Calculated properties

Compound  Symmetry  Theory  Result
HfTiNbSn  P4mm  r2SCAN meta-GGA  energy above the convex hull 55 meV atom⁻¹; cohesive energy Ec 5.46 eV/atom; density of states at the Fermi level 0.64 per eV per atom; band-structure Sommerfeld coefficient γ_band 6.00 mJ/(mol K²); density 9.32 g/cm³; DFT+SOC formation energy -0.278 eV/atom
La4Co3Ga16  P4/mmm  r2SCAN meta-GGA  energy above the convex hull 68 meV atom⁻¹; cohesive energy Ec 3.74 eV/atom; density of states at the Fermi level 0.19 per eV per atom; band-structure Sommerfeld coefficient γ_band 10.3 mJ/(mol K²); density 7.10 g/cm³
Ce2InGe2  P4/mbm  r2SCAN meta-GGA  energy above the convex hull 0.0 meV atom⁻¹; cohesive energy Ec 4.41 eV/atom; density of states at the Fermi level 0.56 per eV per atom; band-structure Sommerfeld coefficient γ_band 6.60 mJ/(mol K²); density 7.15 g/cm³
Ba2Cu2CoAmO7  Pmm2  r²SCAN+U  energy above the convex hull 58 meV atom⁻¹; density of states at the Fermi level 0.12 per eV per atom; band-structure Sommerfeld coefficient γ_band 3.8 mJ/(mol K²); density 7.65 g/cm³; DFT+SOC formation energy -2.095 eV/atom
La3Ni4Zn4  Immm  r2SCAN meta-GGA  energy above the convex hull 50 meV atom⁻¹; cohesive energy Ec 3.63 eV/atom; density of states at the Fermi level 0.57 per eV per atom; band-structure Sommerfeld coefficient γ_band 14.6 mJ/(mol K²); density 7.51 g/cm³
La3IrAu  Pnma  r2SCAN meta-GGA  energy above the convex hull 8 meV atom⁻¹; cohesive energy Ec 5.24 eV/atom; density of states at the Fermi level 0.97 per eV per atom; band-structure Sommerfeld coefficient γ_band 11.45 mJ/(mol K²); density 9.02 g/cm³; DFT+SOC formation energy -0.768 eV/atom
Ba2PtSn2  C2/m  r2SCAN meta-GGA  energy above the convex hull 88 meV atom⁻¹; cohesive energy Ec 4.08 eV/atom; density of states at the Fermi level 0.51 per eV per atom; band-structure Sommerfeld coefficient γ_band 6.00 mJ/(mol K²); density 7.24 g/cm³; DFT+SOC formation energy -0.816 eV/atom
Y4Pd3Ga  Pmm2  r2SCAN meta-GGA  energy above the convex hull 20 meV atom⁻¹; cohesive energy Ec 4.81 eV/atom; density of states at the Fermi level 0.64 per eV per atom; band-structure Sommerfeld coefficient γ_band 12.00 mJ/(mol K²); density 6.81 g/cm³